Calculated properties

crystal, symmetry, system, theory, result, measured
orthorhombic CuZnPtO4, "Imma, orthorhombic", T = 600 K, r²SCAN, κL 13 W/(m·K); isotope-pure lattice thermal conductivity (LTC) 13 W/(m·K); lattice thermal conductivity of a polycrystal with 100 nm grains 7.4 W/(m·K); lattice thermal diffusivity 3.8 mm²/s; heat capacity at constant volume (Cv) 3.46 MJ/(m³ K); anharmonic phonon linewidth as a percentage of phonon frequency (weighted by heat capacity) 2.0, -
NiV2O6, C2/m, at 600 K, r2SCAN+U, lattice thermal conductivity (κl) along [100] 3.0 W/(m·K); lattice contribution to the b-axis thermal conductivity 4.1 W/(m·K); lattice thermal conductivity along the c axis 2.6 W/(m·K), -
triclinic Gd2MoO3(SeO3)3, "P-1, triclinic", T = 300 K, r²SCAN, κL 3.4 W/(m·K); isotope-pure lattice thermal conductivity (LTC) 3.4 W/(m·K); lattice thermal conductivity of a polycrystal with 100 nm grains 2.3 W/(m·K); lattice thermal diffusivity 1.4 mm²/s; heat capacity at constant volume (Cv) 2.33 MJ/(m³ K); anharmonic phonon linewidth as a percentage of phonon frequency (weighted by heat capacity) 1.6, -
hexagonal La3BeSbS7, "P63, hexagonal", T = 300 K, r²SCAN, lattice thermal conductivity (κl) along [100] 1.1 W/(m·K); lattice contribution to the b-axis thermal conductivity 1.1 W/(m·K); lattice thermal conductivity along the c axis 1.4 W/(m·K), -
monoclinic Nb2O5, "P21/m, monoclinic", T = 300 K, r2SCAN+rVV10, lattice thermal conductivity (κl) along [100] 5.6 W/(m·K); lattice contribution to the b-axis thermal conductivity 11 W/(m·K); lattice thermal conductivity along the c axis 2.0 W/(m·K), "Nb2O5 (amorphous): thermal conductivity 1 W/(m K) (film, 298 K, before heating, picosecond thermoreflectance), thermal conductivity 1.1 W/(m K) (film, 298 K, after heating to 500 C, picosecond thermoreflectance)"
half-Heusler TbNiSb, "F-43m, cubic", T = 300 K, r²SCAN, κL 8.6 W/(m·K); isotope-pure lattice thermal conductivity (LTC) 8.8 W/(m·K); lattice thermal conductivity of a polycrystal with 100 nm grains 6.1 W/(m·K); lattice thermal diffusivity 4.5 mm²/s; heat capacity at constant volume (Cv) 1.88 MJ/(m³ K); anharmonic phonon linewidth as a percentage of phonon frequency (weighted by heat capacity) 1.1, -
trigonal AgNiIrF6, "P-31c, trigonal", T = 300 K, r2SCAN+U, lattice thermal conductivity (κl) along [100] 2.5 W/(m·K); lattice contribution to the b-axis thermal conductivity 2.5 W/(m·K); lattice thermal conductivity along the c axis 0.93 W/(m·K), -
MgGeTeO6, P-31c, at 600 K, r²SCAN, κL 5.6 W/(m·K); isotope-pure lattice thermal conductivity (LTC) 5.6 W/(m·K); lattice thermal conductivity of a polycrystal with 100 nm grains 4.5 W/(m·K); lattice thermal diffusivity 1.6 mm²/s; heat capacity at constant volume (Cv) 3.46 MJ/(m³ K); anharmonic phonon linewidth as a percentage of phonon frequency (weighted by heat capacity) 2.7, -
rhombohedral NaErS2, "R-3m, rhombohedral", T = 600 K, r²SCAN, lattice thermal conductivity (κl) along [100] 2.5 W/(m·K); lattice contribution to the b-axis thermal conductivity 2.5 W/(m·K); lattice thermal conductivity along the c axis 1.1 W/(m·K), -
rhombohedral ScI3, "R-3, rhombohedral", T = 300 K, r2SCAN+rVV10, κL 1.2 W/(m·K); isotope-pure lattice thermal conductivity (LTC) 1.2 W/(m·K); lattice thermal conductivity of a polycrystal with 100 nm grains 0.99 W/(m·K); lattice thermal diffusivity 1.2 mm²/s; heat capacity at constant volume (Cv) 1.06 MJ/(m³ K); anharmonic phonon linewidth as a percentage of phonon frequency (weighted by heat capacity) 2.1, -
rhombohedral MnZr4(PO4)6, "R-3, rhombohedral", T = 300 K, r2SCAN+U, lattice thermal conductivity (κl) along [100] 1.8 W/(m·K); lattice contribution to the b-axis thermal conductivity 1.8 W/(m·K); lattice thermal conductivity along the c axis 1.3 W/(m·K), -
β-HfNI, -, T = 600 K, r2SCAN+rVV10, lattice thermal conductivity (κl) along [100] 8.8 W/(m·K); lattice contribution to the b-axis thermal conductivity 8.8 W/(m·K); lattice thermal conductivity along the c axis 0.66 W/(m·K), -
hexagonal Mn3CrO8, "P63mc, hexagonal", T = 300 K, r2SCAN+U, κL 22 W/(m·K); isotope-pure lattice thermal conductivity (LTC) 22 W/(m·K); lattice thermal conductivity of a polycrystal with 100 nm grains 11 W/(m·K); lattice thermal diffusivity 7.6 mm²/s; heat capacity at constant volume (Cv) 2.85 MJ/(m³ K); anharmonic phonon linewidth as a percentage of phonon frequency (weighted by heat capacity) 0.69, -
tetragonal CsKCa2Sb2, "P4mm, tetragonal", T = 300 K, r2SCAN+rVV10, lattice thermal conductivity (κl) along [100] 1.3 W/(m·K); lattice contribution to the b-axis thermal conductivity 1.3 W/(m·K); lattice thermal conductivity along the c axis 0.47 W/(m·K), -
monoclinic Sn2P2S6, "P21/c, monoclinic", T = 300 K, r²SCAN, lattice thermal conductivity (κl) along [100] 0.63 W/(m·K); lattice contribution to the b-axis thermal conductivity 0.39 W/(m·K); lattice thermal conductivity along the c axis 0.51 W/(m·K), "Sn2P2S6 (Pc): thermal conductivity 0.5 W/(m K) (single crystal, 298 K, component along Cartesian axis 1)"
NiCo2F6, P42/mnm, at 300 K, r2SCAN+U, κL 11 W/(m·K); isotope-pure lattice thermal conductivity (LTC) 11 W/(m·K); lattice thermal conductivity of a polycrystal with 100 nm grains 8.0 W/(m·K); lattice thermal diffusivity 3.5 mm²/s; heat capacity at constant volume (Cv) 3.06 MJ/(m³ K); anharmonic phonon linewidth as a percentage of phonon frequency (weighted by heat capacity) 2.0, -